First-principles data

La13Au2 [P-1] by r2SCAN meta-GGA -> energy above hull 36 meV/atom, cohesive energy 4.08 eV/atom, states at Fermi level 1.21 per eV per atom, unenhanced Sommerfeld coefficient 42.8 mJ/(mol K²), density 6.97 g/cm³, formation energy with spin-orbit coupling -0.222 eV/atom